{"formula": "intermetallic Y2Au3Zn6", "sg": "P-62m, hexagonal", "xc": "r2SCAN", "Y 4d orbital occupancy per atom": 2.3, "centre of gravity of the occupied Y 4d states with respect to the Fermi energy [eV]": -2.58, "Au 5d orbital occupancy per atom": 9.7, "centre of gravity of the occupied Au 5d states with respect to the Fermi energy [eV]": -5.20, "Zn 3d orbital occupancy per atom": 10, "centre of gravity of the occupied Zn 3d states with respect to the Fermi energy [eV]": -7.55}
{"formula": "intermetallic TiIr5Ga4", "sg": "P4/mmm, tetragonal", "xc": "r2SCAN", "Ti 3d orbital occupancy per atom": 2.8, "centre of gravity of the occupied Ti 3d states with respect to the Fermi energy [eV]": -3.71, "Ir 5d orbital occupancy per atom": 8.1, "centre of gravity of the occupied Ir 5d states with respect to the Fermi energy [eV]": -3.74, "Ga 4s orbital occupancy per atom": 1.0, "centre of gravity of the occupied Ga 4s states with respect to the Fermi energy [eV]": -8.65}